## Tl₂PbZrS₄ [C2/c, no. 15], conduction-band electrons
HSE06 with spin–orbit coupling results
highest power factor over relaxation time (300 K): 2.5 ×10¹⁰ W/(m K² s)
highest power factor over relaxation time (600 K): 8.2 ×10¹⁰ W/(m K² s)
highest power factor over relaxation time (900 K): 15 ×10¹⁰ W/(m K² s)

## KMgH₉C₂O₁₀ [P1̄, no. 2], holes
r2SCAN with spin–orbit coupling results
remark: The holes are so heavy that they may hop rather than move in bands, which the calculation assumes
highest power factor over relaxation time (300 K): 4.4 ×10¹⁰ W/(m K² s)
highest power factor over relaxation time (600 K): 2.8 ×10¹⁰ W/(m K² s)
highest power factor over relaxation time (900 K): 2.2 ×10¹⁰ W/(m K² s)

## Ti₃B₄ [Immm, no. 71], conduction-band electrons
HSE06 with spin–orbit coupling results
highest power factor over relaxation time (300 K): 0.058 ×10¹⁰ W/(m K² s)
highest power factor over relaxation time (600 K): 0.30 ×10¹⁰ W/(m K² s)
highest power factor over relaxation time (900 K): 0.56 ×10¹⁰ W/(m K² s)

## BaAl₄S₇ [Pmn2₁, no. 31], conduction-band electrons
HSE06 with spin–orbit coupling results
highest power factor over relaxation time (300 K): 9.6 ×10¹⁰ W/(m K² s)
highest power factor over relaxation time (600 K): 26 ×10¹⁰ W/(m K² s)
highest power factor over relaxation time (900 K): 41 ×10¹⁰ W/(m K² s)

## RbGaH₂AsO₄F₃ [C2/c, no. 15], holes
HSE06 with spin–orbit coupling results
remark: The holes are so heavy that they may hop rather than move in bands, which the calculation assumes
highest power factor over relaxation time (300 K): 5.9 ×10¹⁰ W/(m K² s)
highest power factor over relaxation time (600 K): 6.1 ×10¹⁰ W/(m K² s)
highest power factor over relaxation time (900 K): 5.9 ×10¹⁰ W/(m K² s)

## As₂P [C2/m, no. 12], holes
HSE06 with spin–orbit coupling results
highest power factor over relaxation time (300 K): 11 ×10¹⁰ W/(m K² s)
highest power factor over relaxation time (600 K): 28 ×10¹⁰ W/(m K² s)
highest power factor over relaxation time (900 K): 46 ×10¹⁰ W/(m K² s)

## V₂O₅ [P2₁/c, no. 14], holes
r2SCAN with spin–orbit coupling results
remark: The holes are so heavy that they may hop rather than move in bands, which the calculation assumes
highest power factor over relaxation time (300 K): 18 ×10¹⁰ W/(m K² s)
highest power factor over relaxation time (600 K): 23 ×10¹⁰ W/(m K² s)
highest power factor over relaxation time (900 K): 22 ×10¹⁰ W/(m K² s)

## KBPO4F [Cc], holes
HSE06 with spin–orbit coupling results
remark: The holes are so heavy that they may hop rather than move in bands, which the calculation assumes
highest power factor over relaxation time (300 K): 3.7 ×10¹⁰ W/(m K² s)
highest power factor over relaxation time (600 K): 3.1 ×10¹⁰ W/(m K² s)
highest power factor over relaxation time (900 K): 3.0 ×10¹⁰ W/(m K² s)

## CdAlSbTe [R3m, no. 160], conduction-band electrons
r2SCAN with spin–orbit coupling results
highest power factor over relaxation time (300 K): 13 ×10¹⁰ W/(m K² s)
highest power factor over relaxation time (600 K): 51 ×10¹⁰ W/(m K² s)
highest power factor over relaxation time (900 K): 100 ×10¹⁰ W/(m K² s)

## Ba2Ca2P2Se [I4/mmm], holes
HSE06 with spin–orbit coupling results
highest power factor over relaxation time (300 K): 9.3 ×10¹⁰ W/(m K² s)
highest power factor over relaxation time (600 K): 18 ×10¹⁰ W/(m K² s)
highest power factor over relaxation time (900 K): 27 ×10¹⁰ W/(m K² s)

## Al₄CON₂ [I4̄2m, no. 121], conduction-band electrons
HSE06 with spin–orbit coupling results
highest power factor over relaxation time (300 K): 2.6 ×10¹⁰ W/(m K² s)
highest power factor over relaxation time (600 K): 8.8 ×10¹⁰ W/(m K² s)
highest power factor over relaxation time (900 K): 19 ×10¹⁰ W/(m K² s)

## MgAl₂Se₄ [I4̄, no. 82], conduction-band electrons
r2SCAN with spin–orbit coupling results
highest power factor over relaxation time (with a coefficient of at least 100 microvolt per K, 300 K): 5.5 ×10¹⁰ W/(m K² s)
highest power factor over relaxation time (with a coefficient of at least 100 microvolt per K, 600 K): 26 ×10¹⁰ W/(m K² s)

## Ba2HoTaO6 [I4/m], holes
r2SCAN with spin–orbit coupling results
highest power factor over relaxation time (300 K): 37 ×10¹⁰ W/(m K² s)
highest power factor over relaxation time (600 K): 63 ×10¹⁰ W/(m K² s)
highest power factor over relaxation time (900 K): 75 ×10¹⁰ W/(m K² s)

## antifluorite Li₂O, holes
r2SCAN with spin–orbit coupling results
highest power factor over relaxation time (300 K): 31 ×10¹⁰ W/(m K² s)
highest power factor over relaxation time (600 K): 66 ×10¹⁰ W/(m K² s)
highest power factor over relaxation time (900 K): 93 ×10¹⁰ W/(m K² s)

## YF₃ [P3̄c1, no. 165], holes
r2SCAN with spin–orbit coupling results
highest power factor over relaxation time (300 K): 6.8 ×10¹⁰ W/(m K² s)
highest power factor over relaxation time (600 K): 13 ×10¹⁰ W/(m K² s)
highest power factor over relaxation time (900 K): 15 ×10¹⁰ W/(m K² s)

## Sr₅Si₃ [I4/mcm, no. 140], holes
r2SCAN with spin–orbit coupling results
remark: The undoped crystal's own electrons and holes change the coefficient by 10 μV/K or more up to 10²¹ per cm³ at 300 K, up to 10²¹ at 600 K and up to 10²¹ at 900 K, and the second set's often at heavier doping and lower temperature too. Those values hang on the overlap, and on giving electrons and holes the same relaxation time. r2SCAN can close a real gap. HSE06 gives these bands no gap
highest power factor over relaxation time (300 K): 0.47 ×10¹⁰ W/(m K² s)
highest power factor over relaxation time (600 K): 0.69 ×10¹⁰ W/(m K² s)
highest power factor over relaxation time (900 K): 0.40 ×10¹⁰ W/(m K² s)

## AuInTe2 [I-42m], electrons
r2SCAN with spin–orbit coupling results
highest power factor over relaxation time (with a coefficient of at least 100 microvolt per K, 300 K): 2.3 ×10¹⁰ W/(m K² s)
highest power factor over relaxation time (with a coefficient of at least 100 microvolt per K, 600 K): 18 ×10¹⁰ W/(m K² s)

## SiS2-type BeCl₂, holes
r2SCAN with spin–orbit coupling results
highest power factor over relaxation time (300 K): 12 ×10¹⁰ W/(m K² s)
highest power factor over relaxation time (600 K): 23 ×10¹⁰ W/(m K² s)
highest power factor over relaxation time (900 K): 28 ×10¹⁰ W/(m K² s)

## CuC2NH2Br [P-1], electrons
r2SCAN with spin–orbit coupling results
remark: The undoped crystal's own electrons and holes change the coefficient by 10 μV/K or more up to 10¹⁹ per cm³ at 900 K, and the second set's often at heavier doping and lower temperature too. Those values hang on the gap, and on giving electrons and holes the same relaxation time. r2SCAN usually makes a gap too narrow. HSE06 gives these bands a gap of 2.04 eV
highest power factor over relaxation time (300 K): 10 ×10¹⁰ W/(m K² s)
highest power factor over relaxation time (600 K): 14 ×10¹⁰ W/(m K² s)
highest power factor over relaxation time (900 K): 14 ×10¹⁰ W/(m K² s)

## Zn3Al2Se6 [R3], electrons
r2SCAN with spin–orbit coupling results
highest power factor over relaxation time (with a coefficient of at least 100 microvolt per K, 600 K): 4.6 ×10¹⁰ W/(m K² s)
highest power factor over relaxation time (with a coefficient of at least 100 microvolt per K, 900 K): 9.8 ×10¹⁰ W/(m K² s)

## rocksalt ErP, conduction-band electrons
DFT-HSE06 results
highest power factor over relaxation time (300 K): 2.9 ×10¹⁰ W/(m K² s)
highest power factor over relaxation time (600 K): 10 ×10¹⁰ W/(m K² s)
highest power factor over relaxation time (900 K): 21 ×10¹⁰ W/(m K² s)

## BaTe2O6 [Cmcm], holes
HSE06 with spin–orbit coupling results
highest power factor over relaxation time (300 K): 12 ×10¹⁰ W/(m K² s)
highest power factor over relaxation time (600 K): 28 ×10¹⁰ W/(m K² s)
highest power factor over relaxation time (900 K): 38 ×10¹⁰ W/(m K² s)

## Mg3Sn2O7 [Cmc21], electrons
HSE06 with spin–orbit coupling results
highest power factor over relaxation time (300 K): 2.3 ×10¹⁰ W/(m K² s)
highest power factor over relaxation time (600 K): 6.5 ×10¹⁰ W/(m K² s)
highest power factor over relaxation time (900 K): 12 ×10¹⁰ W/(m K² s)

## BaSn₂O₂(OH)₂ [P2₁/m, no. 11], holes
r2SCAN with spin–orbit coupling results
highest power factor over relaxation time (300 K): 7.2 ×10¹⁰ W/(m K² s)
highest power factor over relaxation time (600 K): 14 ×10¹⁰ W/(m K² s)
highest power factor over relaxation time (900 K): 19 ×10¹⁰ W/(m K² s)

## LaAsTe [Pnma], electrons
HSE06 with spin–orbit coupling results
highest power factor over relaxation time (with a coefficient of at least 100 microvolt per K, 300 K): 3.6 ×10¹⁰ W/(m K² s)
highest power factor over relaxation time (with a coefficient of at least 100 microvolt per K, 600 K): 16 ×10¹⁰ W/(m K² s)

## BeSnP₂ [I4̄2d, no. 122], holes
r2SCAN with spin–orbit coupling results
highest power factor over relaxation time (with a coefficient of at least 100 microvolt per K, 300 K): 11 ×10¹⁰ W/(m K² s)

## Mg2TeSe [I-42d], electrons
HSE06 with spin–orbit coupling results
highest power factor over relaxation time (with a coefficient of at least 100 microvolt per K, 300 K): 1.8 ×10¹⁰ W/(m K² s)
highest power factor over relaxation time (with a coefficient of at least 100 microvolt per K, 600 K): 5.7 ×10¹⁰ W/(m K² s)

## Ag₈SF₆ [R3̄, no. 148], conduction-band electrons
HSE06 with spin–orbit coupling results
highest power factor over relaxation time (300 K): 2.6 ×10¹⁰ W/(m K² s)
highest power factor over relaxation time (600 K): 7.1 ×10¹⁰ W/(m K² s)
highest power factor over relaxation time (900 K): 13 ×10¹⁰ W/(m K² s)

## Ba₂Ge₅Si₃O₁₈ [P6̄, no. 174], holes
r2SCAN with spin–orbit coupling results
highest power factor over relaxation time (300 K): 10 ×10¹⁰ W/(m K² s)
highest power factor over relaxation time (600 K): 14 ×10¹⁰ W/(m K² s)
highest power factor over relaxation time (900 K): 15 ×10¹⁰ W/(m K² s)

## Ca₂CdAs₂ [Cmc2₁, no. 36], conduction-band electrons
r2SCAN with spin–orbit coupling results
highest power factor over relaxation time (with a coefficient of at least 100 microvolt per K, 300 K): 7.1 ×10¹⁰ W/(m K² s)

## Cs₃Bi₂Br₉ [P3̄m1, no. 164], conduction-band electrons
HSE06 with spin–orbit coupling results
highest power factor over relaxation time (300 K): 3.4 ×10¹⁰ W/(m K² s)
highest power factor over relaxation time (600 K): 9.1 ×10¹⁰ W/(m K² s)
highest power factor over relaxation time (900 K): 13 ×10¹⁰ W/(m K² s)

## La₂MgO₄ [I4/mmm, no. 139], holes
HSE06 with spin–orbit coupling results
highest power factor over relaxation time (300 K): 16 ×10¹⁰ W/(m K² s)
highest power factor over relaxation time (600 K): 33 ×10¹⁰ W/(m K² s)
highest power factor over relaxation time (900 K): 51 ×10¹⁰ W/(m K² s)